Simulation summary

With HSE, we obtain for the (001) face of MoCs₂O₂S₂ (space group C2/c) (8.7-Å-thick slab) a mean NN distance of 2.254 Å, a slab thickness between the outermost nuclei of 7.760 Å and a shortest nearest-neighbor distance of 1.730 Å.
With r²SCAN+rVV10, we obtain for AlGaAs₂(100) [zincblende (110)] grown on Cu₂SnS₃(010) a work of interfacial separation of 1.79 J m⁻², a d_min (film–substrate) of 2.29 Å and an interface dipole of -0.45 eV.
Calculations on the point defect Liᵢ in Sc₄Ba₃O₉ (space group R-3m) with the study of a defect (r²SCAN, against HSE06's band edges) yield a defect formation energy at mid-gap under the most favorable growth conditions of 0.43 eV and an energy to form the interstitial from its elemental reservoir at a mid-gap Fermi level of 0.13 eV.
With r²SCAN0, we obtain for Sr2Nb2O7 (space group Cmc21) a calculated Eg^dir of 5.52 eV. In experiments on it, the band gap is 3.9 eV (layered perovskite).
With r²SCAN+rVV10 shifted to the HSE06 gap, we obtain for GdLiCs₂At₆ (space group Fm-3m) a refractive index n (λ → ∞) of 2.01, a high-frequency dielectric constant of 4.03, a refractive index n (λ = 589 nm) of 2.08, an Abbe no. of 18, a direct absorption onset at α = 1 μm⁻¹ of 3.39 eV and a calculated excess of the optical onset over the energy gap of 0.07 eV.
Calculations on VBO₄ (space group I-4) with r²SCAN+U yield a calculated band gap of 3.3 eV.
With GGA-PBEsol, we obtain for ordered Sn₀.₅Ge₁.₅SiN₄ (space group R-3m) (remark: doubtful) an orientationally averaged electronic relative permittivity εr,∞ of 6.554, an average lattice thermal conductivity at 300 K of 29.64 W/(m K), a lattice thermal conductivity perpendicular to the c axis at 300 K of 28.78 W/(m K), a c-axis component of the lattice thermal conductivity tensor at 300 K of 31.36 W/(m K), a mean κ_lat of the monoisotopic crystal at T = 300 K of 31.02 W/(m K) and a polarization-averaged long-wavelength refractive index of 2.560.
With r²SCAN, we obtain for Sn₂Sc₆C (space group Fm-3m) a formation energy from the elements of -0.7 eV per atom.
With r²SCAN, we obtain for Sc2Co3Ru (space group R-3m) a hyperbolic bandwidth of 0.00 eV and a ⟨ε2^inter⟩ (800–2500 nm) of 46.
Calculations on AlCr₈Nb₃ (space group R3m) with r²SCAN yield a ρλ product along the least favorable axis of 21.4 ×10⁻¹⁶ Ω m².
With HSE06+D3(BJ), we obtain for ScOCl (space group Pmmn) a calculated band gap of 6.0 eV.
Calculations on Zn₂SnMgTe₄ (space group C2/m) with PET-MAD-S 1.6 (machine-learned potential) yield a bulk modulus of 50 GPa.
Calculations on the (101) face of Co₂GdSi₂ (space group I4/mmm) (top layer Si, then Co) with r²SCAN yield a local magnetic moment of the topmost Gd atoms of 7.12 μ_B.
With r²SCAN, we obtain for InLaO₃ (space group P6₃cm) a shortest In–O distance of 2.07 Å and a shortest La–O distance of 2.43 Å.
With r²SCAN+rVV10, we obtain for K₃P₁₁ (space group Pbcn) a formation energy relative to the convex hull of 0.0 meV per atom, a cohesive energy of the solid of 3.36 eV per atom and a ρ of 2.05 g/cm³.
Calculations on Ta₃Sm₂NdO₁₂ (space group C2/c) with r²SCAN yield an average volume per atom of 13 Å³ per atom.